At the DFT-r2SCAN level, tetragonal YPt₂CuAl [I4̄m2] shows a resistivity times mean free path along worst axis of 14.4 ×10⁻¹⁶ Ω m². At the DFT-r2SCAN level, orthorhombic Zr₃RhGa₃ [Cmcm] shows a plasma frequency of 3.44 eV, a rms Fermi velocity of 3.23 ×10⁵ m/s, a resistivity times mean free path of 15.3 ×10⁻¹⁶ Ω m², a lowest plasma frequency of 2.66 eV, a highest plasma frequency of 4.37 eV and a resistivity times mean free path along best axis of 9.84 ×10⁻¹⁶ Ω m². At the DFT-r2SCAN level, fergusonite YTaO₄ [C2/c] shows a lattice thermal conductivity along a at 300 K by the Boltzmann equation in r2SCAN of 6.45 W/(m K), a lattice thermal conductivity along b at 300 K by the Boltzmann equation in r2SCAN of 4.37 W/(m K), a lattice thermal conductivity along c at 300 K by the Boltzmann equation in r2SCAN of 6.35 W/(m K), a free path beyond which half of the heat is carried at 300 K by the Boltzmann equation in r2SCAN of 22.2 nm, a mean lattice thermal conductivity with one isotope of each element at 300 K by the Boltzmann equation in r2SCAN of 5.64 W/(m K) and a share of the heat-carrying phonons' scattering that is by four-phonon collisions at 300 K by the Boltzmann equation in r2SCAN of 5.1 %. According to DFT-r2SCAN, Hf4Ru3Cu [Pmmm] has an interband ε2 (3 eV) of 14 and an interband ε2 (5 eV) of 13. According to DFT-r2SCAN, Y5Ge4 [Cmce] (at 300 K) (remark: metallic, and in good metals electrons carry most of the heat; the lattice part leaves out scattering by electrons, so may be too high) has an electronic thermal conductivity by Wiedemann Franz at 300 K of 6.7 W/(m K), a lattice thermal conductivity (a) of 2.2 W/(m K), a lattice thermal conductivity (b) of 2.2 W/(m K) and a lattice thermal conductivity (c) of 2.5 W/(m K). At the DFT-r2SCAN level, orthorhombic HgZn₃S₂Se₂ [Pmm2] shows a calculated band gap of 1.13 eV. At the r2SCAN+rVV10 level, Cs2Ag2Ni(SCN)6·2H2O [P21/c] shows an energy above hull of 180 meV/atom, a cohesive energy of 4.49 eV/atom and a density of 3.03 g/cm³. At the DFT-HSE06 level, orthorhombic Na₃Ba₂CaSb₂Bi [Amm2] shows a volume of 33.6 Å³/atom. At the DFT-r2SCAN level, Mn3Sn2 [R-3m] (remark: not the ground state; doubtful; without LO-TO splitting) shows a highest zone-center phonon frequency of 248 cm-1. At the G0W0 with spin-orbit coupling level, Ag4Hg3Sn2Se9 [P1] shows a calculated band gap of 0.99 eV. At the DFT-PBEsol level, the (3 1 1) surface of Cu3Au-type PtNi₃ (t_film = 4.3 Å) shows a mean distance to the nearest neighbour of 2.390 Å, a distance between the film's outermost nuclei of 3.309 Å and a shortest distance between two atoms of 2.365 Å. According to DFT-HSE06, orthorhombic ordered Mg₀.₅Cd₀.₅Te [Pmn2₁] has a calculated least direct gap of 2.35 eV, a calculated band gap with spin-orbit coupling of 2.10 eV and a calculated least direct gap with spin-orbit coupling of 2.10 eV. At the DFT-r2SCAN level, hexagonal MgFe₆Sn₆ [P6/mmm] shows a states at Fermi level with spin-orbit coupling of 0.21 per eV per atom. At the r2SCAN+rVV10 level, the tetragonal TaMoN(001)/tetragonal ZrO₂(100) interface, coincidence cell 2 (remark: this method failed a lab check: work of separation) shows a work of separation of 1.52 J/m². According to r2SCAN+rVV10, triclinic C₁₃H₈BrN₃O [P1̄] has a mean Bader basin volume (C) of 10.1 Å³, a mean Bader basin volume (H) of 5.4 Å³, a mean Bader basin volume (O) of 17.5 Å³, a mean Bader basin volume (N) of 15.3 Å³ and a mean Bader basin volume (Br) of 33.2 Å³. At the r2SCAN+rVV10 level, orthorhombic Cs₂BeCrSe₄ [Fddd] shows a magnetisation of 0.093 T. At the r2SCAN+U level, CeFe2GeO6 [C2/m] shows a volume of 11.6 Å³/atom. At the DFT-HSE06 level, interstitial copper in O-Te glass (33.3 at.% Te, balance O) (mean of the individual site values) (remark: this method failed its lab check; a learned potential made the glass) shows an effective correlation energy U (charge +1) of 1.25 eV and an effective correlation energy U (charge 0) of -0.91 eV. At the r2SCAN+U level, orthorhombic Pu₂O(PO₄)₂ [C222₁] shows a volume of 15.3 Å³/atom. According to r2SCAN+rVV10, the tetragonal WSi₂(001)/monoclinic BiScO₃(010) interface (remark: this method failed a lab check: work of separation) has a work of separation of 2.36 J/m². According to DFT-r2SCAN, tetragonal Ta₅Mo₄Zn [P4/mmm] has a states at Fermi level with spin-orbit coupling of 0.60 per eV per atom. At the DFT-r2SCAN level, tetragonal SrMn₂C₂ [I4/mmm] shows a largest spin moment within a sphere of 1.96 μB. According to DFT-r2SCAN, monoclinic LaNb₃O₉ [C2] has an energy above hull of 25 meV/atom, a cohesive energy of 6.87 eV/atom and a density of 5.05 g/cm³. At the DFT-r2SCAN level, hexagonal HfS [P6₃/mmc] shows a permittivity at 633 nm (ε1) of 0.51 and a permittivity at 633 nm (ε2) of 19.